First-principles data

| compound | space group | system | functional | Seebeck coefficient at 600 K (doping 1e+18 per cm³) [μV/K] | Seebeck coefficient at 600 K (doping 1e+19 per cm³) [μV/K] | Seebeck coefficient at 600 K (doping 1e+20 per cm³) [μV/K] | Seebeck coefficient at 600 K (doping 1e+21 per cm³) [μV/K] |
|---|---|---|---|---|---|---|---|
| NaGe3P3 | Pmc21 | electrons | HSE06 with spin–orbit coupling | -484 | -292 | -156 | -116 |
| zircon-type terbium vanadate | - | hole transport | HSE06 | 832 | 634 | 436 | 246 |